Calculated properties

corundum-type Ta2Mg4O9
functional: r2SCAN meta-GGA
unit cell volume (Z = 2): 324.0 Å³
volume per atom: 10.80 Å³

InLaPt4 (space group F-43m)
functional: MS-B86bl
unit cell volume: 447.0 Å³
number of atoms in the cell: 24
volume per atom: 18.63 Å³

InK2CsCl6 (space group R3)
functional: PET-MAD-S 1.6+D3(BJ) (machine-learned potential)
unit cell volume (hexagonal axes): 1003 Å³
number of atoms in the cell: 30

Co3Tb2Si5 (space group Ibam)
functional: r2SCAN meta-GGA
unit cell volume: 588.4 Å³
number of formula units Z: 4
volume per atom: 14.71 Å³

MoNi2O5 (space group P-1)
functional: r2SCAN+U
unit cell volume: 375.7 Å³
number of formula units Z: 4

In3Rh4Sc (space group I4/mmm)
functional: r2SCAN meta-GGA
unit cell volume (Z = 2): 262.6 Å³

NbMg2N3 (space group Cmcm)
functional: HSE06+D3
unit cell volume: 282.7 Å³
number of atoms in the cell: 24
volume per atom: 11.78 Å³

Sc5RbTe4Se4 (space group Cm)
functional: r2SCAN meta-GGA
unit cell volume (28 atoms): 815.9 Å³
volume per atom: 29.14 Å³